First-principles data

According to HSE06, tetragonal AlCu2Se4Tl in I-42m has a calculated bandgap energy of 0.5 eV.
According to r²SCAN+rVV10 shifted to the HSE06 gap, tetragonal Br2CsF in P4/mmm has a calculated optical absorption onset relative to E_g of 0.91 eV, an energy at which direct absorption first reaches 10 per micrometre of 4.05 eV, an α_direct at λ = 589 nm of 0.00 per μm and a η_max of an ideal 0.5 μm thick solar cell (direct transitions only) of 0.2 %.
According to HSE12+SOC, an As dopant on a Se site (next to 1 Nb and 2 Ti) in a sheet of Nb2Se6Ti (1 in 18) has a density of states within about 0.4 eV of the Fermi energy of 0.298 states/eV per atom.
According to PBEsol, Bi2O2Se in I4/mmm (at 5 GPa) has a G_H of 47.18 GPa, a Young's modulus (Voigt–Reuss–Hill average) of 124.1 GPa, an elastic modulus C11 of 191.5 GPa, an elastic modulus C12 of 102.9 GPa and an elastic modulus C13 of 67.75 GPa. In experiments on Bi2O2Se (I4/mmm) at ambient pressure, the Young's modulus is 59.9 GPa.